Calculated properties

| Crystal | Symmetry | Theory | Remark | Result |
|---|---|---|---|---|
| barium metatantalate (BaTa2O6) | P4/mmm | r2SCAN meta-GGA | - | conventional cell volume 127.3 Å³; number of formula units Z 1 |
| MgZn2SSe2 | P3m1 | r2SCAN meta-GGA | - | conventional cell volume (6 atoms) 110.8 Å³ |
| V2FePt9 | P4/mmm | HSE12 | doubtful: the cell isn't fully relaxed | conventional cell volume (Z = 1) 177.7 Å³; volume per atom 14.80 Å³ |
| LiScO2 | I41/amd | r2SCAN meta-GGA | - | conventional cell volume (Z = 4) 162.1 Å³ |
| ScCrB4 | Cmmm | PET-OMat-S (machine-learned potential) | - | conventional cell volume 215.0 Å³; number of formula units Z 4 |
| scandium(III) selenide (Sc2Se3) | P21/m | HSE06 hybrid DFT | - | conventional cell volume 247.8 Å³; number of formula units Z 2 |
| Mn3Fe2Ni5 | P4/mmm | MEAM (force field) | - | conventional cell volume 116.8 Å³; number of formula units Z 1; volume per atom 11.68 Å³ |
| MgCdTe2 | P3m1 | revTPSS | - | conventional cell volume 277.1 Å³; number of formula units Z 2 |